First-principles data

r²SCAN run on LiMg4Os2H13 (lithium magnesium osmium hydride) (P6_3/mmc), hole trapped by its own lattice distortion finished: stabilisation energy of the self-trapped state = 0.83 eV, height of the level above the top of the valence band = 2.22 eV, lattice distortion energy = 1.39 eV, barrier height for site-to-site hopping = 0.10 eV